First-principles data

Compound	Symmetry	Functional	Remark	Result
Sc2NiGa	P4/mmm	MACE-MPA-0 (machine-learned potential)	-	cell volume V (4 atoms) 69.59 Å³
Heusler MnRh$_{2}$Al	-	SevenNet-0 (machine-learned potential)	-	unit-cell volume (16 atoms) 221.1 Å³
Au2NiSn	Fm-3m	GGA-PBEsol	-	volume of the conventional unit cell 263.4 Å³; number of atoms in the cell 16; volume per atom 16.46 Å³
MgCdGe$_{2}$O$_{4}$	#99	PET-OMat-S (machine-learned potential)	-	cell volume V 125.1 Å³; number of formula units Z 1
BaCaTa$_{2}$O$_{6}$	#225	MACE-MPA-0 (machine-learned potential)	-	conventional cell volume 541.8 Å³; number of formula units Z 4
FeAgO$_{4}$	#82	MACE-MPA-0 (machine-learned potential)	-	cell volume V 191.8 Å³; number of atoms in the cell 12
Al$_{6}$P$_{5}$Sb	#156	MS-B86bl	-	unit cell volume 266.6 Å³; number of atoms in the cell 12; volume per atom 22.21 Å³
zinc chloride	#136	GGA-PBE	-	conventional cell volume (6 atoms) 136.0 Å³
iron palladium	#221	r²SCAN	not the ground state	unit cell volume (2 atoms) 28.08 Å³
WCuSi$_{2}$	#8	r²SCAN	-	volume of the conventional unit cell (160 atoms) 2070 Å³
PbCd$_{3}$Se$_{4}$	#121	GGA-PBEsol	-	cell volume 490.7 Å³; number of formula units Z 2
Fe$_{8}$B$_{3}$C	#89	SevenNet-l3i5 (machine-learned potential)	-	volume of the unit cell 107.1 Å³; number of atoms in the cell 12; volume per atom 8.927 Å³